| Compound | Theory | Remark | Vacuum work function of the electrode cleaved from the insulator [eV] | Unrelaxed W_sep [J/m^2] |
|---|---|---|---|---|
| Al₃W in contact with amorphous HfO₂ | r2SCAN | a learned potential made the glass | 4.21 | 2.05 |
| crystalline HfTaC₂ in contact with amorphous Al₂O₃ | r2SCAN | a learned potential made the glass | 3.278 | 1.347 |
| crystalline Ir₃Ru in contact with amorphous ZrO₂ | r2SCAN | a learned potential made the glass | 5.346 | 1.537 |
| PbZr in contact with amorphous HfSiO₄ | r2SCAN | a learned potential made the glass | 3.963 | 0.504 |